Simulation summary

A neutral Zn vacancy in AgZn2GaSe4 [I-42m] (Zn-rich) was studied in DFT (r2SCAN), where its unrelaxed E_form equals 3.44 eV and its ΔM_tot equals 0.0 Bohr magnetons. Within DFT (r2SCAN), a neutral vacancy on the indium sublattice (V_In) in CuInGeS4 [I-4] (In-rich chemical potentials) is found to have an unrelaxed E_form of 4.59 eV. A neutral Rh vacancy in Y2Rh4GaSi3 [P-4m2] (site 2g at 0 0.5 0.64, Rh-rich) was studied in DFT (r2SCAN), where its unrelaxed E_form equals 2.30 eV and its ΔM_tot equals 0.0 Bohr magnetons.